DFT results

We ran r²SCAN on Ti3SnH [Pm-3m] and found that its maximum integrated spin magnetization within an atomic sphere is 0.26 μB.
When GaPdIr2Sc4 [R-3m, No. 166] is calculated with r²SCAN, the interband ε2 at 0.5 eV is 58, the interband ε2 at 0.75 eV is 49, the interband ε2 at 1 eV is 31, the interband ε2 at 1.25 eV is 17, the interband ε2 at 1.5 eV is 10 and the interband ε2 at 2 eV is 7.4.
We ran r2SCAN+rVV10 on TlPm3C [Pm-3m, No. 221] (remark: 4f moments left out) and found that its net spin moment is 0.0 μB per atom.
When AlInSi2S6 [Cm] (+2.4% uniaxial strain along [100]) is calculated with r2SCAN+D3(BJ) (remark: without LO-TO splitting), the highest-frequency Γ mode without LO–TO splitting is 581 cm⁻¹.
When MnNbP2 [Pnma, No. 62] is calculated with r²SCAN, the net spin moment is 0.0 μB per atom.
When V4AuGeC2 [P-6m2] is calculated with r²SCAN, the elastic stiffness C11 is 311 GPa, the elastic stiffness C12 is 135 GPa, the elastic stiffness C13 is 151 GPa, the elastic stiffness C33 is 319 GPa and the elastic stiffness C44 is 91.2 GPa.
We ran GGA-PBEsol on Al3InRh4 [P4/mmm, No. 123] and found that its density of states N(E) averaged over approximately EF ± 0.2 eV is 0.324 states/eV per atom.
We ran r²SCAN on Zn3Pt4Ba2Ge [P-4m2, No. 115] and found that its density of states at the Fermi level with spin-orbit coupling is 0.54 per eV per atom.
When La17Al4Ge9N33 [F-43m] is calculated with r²SCAN, the r²SCAN energy gap without spin-orbit interaction is 2.30 eV.
When SnGeSb2 [R-3m, No. 166] is calculated with r2SCAN+rVV10, the R at λ = 450 nm is 88 %, the R at λ = 550 nm is 87 %, the R at λ = 633 nm is 87 % and the R at λ = 650 nm is 87 %.
We ran r²SCAN on IrSnS [P21/c, No. 14] (at T = 600 K) and found that its frequency at 50% cumulative lattice thermal conductivity for 100 nm grains is 62 cm⁻¹ and its frequency at 90% cumulative lattice thermal conductivity for 100 nm grains is 109 cm⁻¹.
When YCsP2Se5S2 [C2, No. 5] is calculated with r2SCAN+rVV10, the hole eff. mass (10° from bc-plane normal) is 1.1 m_e, the b-axis hole effective mass is 1.4 m_e and the mh* (10° from c) is 4.4 m_e.
We ran r²SCAN on Sc3MnSe6 [R-3, No. 148] and found that its NN Mn–Se separation is 2.52 Å and its NN Sc–Se separation is 2.65 Å.
When RhPdF6 [R-3, No. 148] is calculated with HSE, the ε∞ is 5.00, the refr. index is 2.24, the birefringence δ is 0.153, the reflectance in the transparent region below the gap is 0.146 and the electronic polarizability volume is 13.4 Å³ per formula unit.
When strontium replacing silver in W2InAgO8 [P2/c, No. 13] is calculated with r2SCAN with HSE06 band edges (remark: further charges may be stable), the ZPL for capture of a valence-band hole (initial charge state 0) is 2.80 eV, the lattice relaxation energy for hole capture by the 0 charge state is 0.70 eV, the avg. phonon energy (h⁺ capture at q = 0) is 72 meV, the lower bound on the HR factor for hole capture at charge 0 is 9.7, the classical barrier ΔEb for non-radiative hole capture in the 0 charge state is 1.58 eV and the emission maximum assuming radiative hole capture by a center of charge 0 is 2.10 eV.
When Pu2CeH8 [Immm, No. 71] is calculated with r²SCAN, the plasma energy ħω_p is 1.10 eV, the root-mean-square Fermi velocity is 1.38 ×10⁵ m/s, the interconnect figure of merit ρλ is 60.0 ×10⁻¹⁶ Ω m², the minimum plasma frequency is 0.09 eV, the plasma frequency along the direction where it is highest is 1.51 eV and the ρ × λ (best axis) is 35.2 ×10⁻¹⁶ Ω m².